Computed values

| Compound | Space group | Functional | Result |
|---|---|---|---|
| Ba<sub>2</sub>BiO<sub>6</sub>Sr | R-3, rhombohedral | DFT-HSE06 | max. abs. magnetic moment per O atom (within atomic spheres) 0.17 Bohr magnetons |
| CsCuF<sub>6</sub>Tl | Imma, orthorhombic | DFT-HSE06 | max. abs. magnetic moment per Cu atom (within atomic spheres) 0.83 Bohr magnetons |
| Mn<sub>3</sub>O<sub>12</sub>Si<sub>3</sub>V<sub>2</sub> | P-1, triclinic | DFT-HSE06 | max. abs. magnetic moment per Mn atom (within atomic spheres) 4.41 Bohr magnetons; max. abs. magnetic moment per V atom (within atomic spheres) 1.56 Bohr magnetons |
| CrK<sub>2</sub>Mn<sub>2</sub>O<sub>6</sub> | C2, monoclinic | DFT-HSE06 | max. abs. magnetic moment per Mn atom (within atomic spheres) 3.34 Bohr magnetons; max. abs. magnetic moment per Cr atom (within atomic spheres) 2.44 Bohr magnetons |
| Ba3Fe2WO9 | P-3m1 | DFT-HSE06 | max. abs. magnetic moment per Fe atom (within atomic spheres) 3.92 Bohr magnetons |
| AuF<sub>16</sub>H<sub>4</sub>Sb<sub>2</sub> | P-1, triclinic | DFT-HSE06 | max. abs. magnetic moment per Au atom (within atomic spheres) 0.65 Bohr magnetons |
| F<sub>2</sub>K<sub>2</sub>Mn<sub>2</sub>O<sub>7</sub>P<sub>2</sub> | Pbcn, orthorhombic | DFT-HSE06 | max. abs. magnetic moment per Mn atom (within atomic spheres) 4.24 Bohr magnetons |
| Fe<sub>2</sub>O<sub>5</sub>Zr | Cmcm, orthorhombic | DFT-HSE06 | max. abs. magnetic moment per Fe atom (within atomic spheres) 3.95 Bohr magnetons; max. abs. magnetic moment per O atom (within atomic spheres) 0.24 Bohr magnetons |
| BiMnO<sub>4</sub> | Cmmm, orthorhombic | DFT-HSE06 | max. abs. magnetic moment per Mn atom (within atomic spheres) 3.23 Bohr magnetons |
| Cs3Cr2Cl7 | I4/mmm | DFT-HSE06 | max. abs. magnetic moment per Cr atom (within atomic spheres) 3.51 Bohr magnetons |
| F<sub>6</sub>LiNaW | C2/c, monoclinic | DFT-HSE06 | max. abs. magnetic moment per W atom (within atomic spheres) 0.93 Bohr magnetons |
| TlNiTc2O8 | C2/m | DFT-HSE06 | max. abs. magnetic moment per Ni atom (within atomic spheres) 1.66 Bohr magnetons; max. abs. magnetic moment per Tc atom (within atomic spheres) 0.20 Bohr magnetons |
| Sc6C2I11 | P-1 | DFT-HSE06 | max. abs. magnetic moment per Sc atom (within atomic spheres) 0.15 Bohr magnetons |
| Cr<sub>2</sub>I<sub>6</sub>V | C2/m, monoclinic | DFT-HSE06 | max. abs. magnetic moment per Cr atom (within atomic spheres) 3.73 Bohr magnetons; max. abs. magnetic moment per V atom (within atomic spheres) 2.69 Bohr magnetons |
| La3MnO6 | Cmc21 | DFT-HSE06 | max. abs. magnetic moment per Mn atom (within atomic spheres) 3.15 Bohr magnetons |
| Ag<sub>2</sub>F<sub>8</sub>InSr | P-1, triclinic | DFT-HSE06 | max. abs. magnetic moment per Ag atom (within atomic spheres) 0.34 Bohr magnetons |
| CoF<sub>4</sub>Pb | I4<sub>1</sub>/a, tetragonal | DFT-HSE06 | max. abs. magnetic moment per Co atom (within atomic spheres) 2.59 Bohr magnetons |
| LiO<sub>4</sub>OsRb<sub>3</sub> | C2/c, monoclinic | DFT-HSE06 | max. abs. magnetic moment per Os atom (within atomic spheres) 0.85 Bohr magnetons; max. abs. magnetic moment per O atom (within atomic spheres) 0.14 Bohr magnetons |
| K<sub>3</sub>O<sub>5</sub>Ru | P3<sub>1</sub>21, trigonal | DFT-HSE06 | max. abs. magnetic moment per Ru atom (within atomic spheres) 0.45 Bohr magnetons; max. abs. magnetic moment per O atom (within atomic spheres) 0.10 Bohr magnetons |
| CeNiO<sub>6</sub>U | P-31c, trigonal | DFT-HSE06 | max. abs. magnetic moment per Ni atom (within atomic spheres) 1.70 Bohr magnetons |
| CeBiO2Cl2 | P4mm | DFT-HSE06 | max. abs. magnetic moment per Ce atom (within atomic spheres) 0.94 Bohr magnetons |
| AgBr<sub>6</sub>MnTl<sub>2</sub> | C2/m, monoclinic | DFT-HSE06 | max. abs. magnetic moment per Mn atom (within atomic spheres) 4.28 Bohr magnetons; max. abs. magnetic moment per Ag atom (within atomic spheres) 0.16 Bohr magnetons |
| MgS<sub>6</sub>Ti<sub>3</sub> | P-3m1, trigonal | DFT-HSE06 | max. abs. magnetic moment per Ti atom (within atomic spheres) 0.75 Bohr magnetons |
| Ca<sub>2</sub>NiO<sub>6</sub>Ta | P2<sub>1</sub>/m, monoclinic | DFT-HSE06 | max. abs. magnetic moment per Ni atom (within atomic spheres) 1.15 Bohr magnetons; max. abs. magnetic moment per O atom (within atomic spheres) 0.24 Bohr magnetons |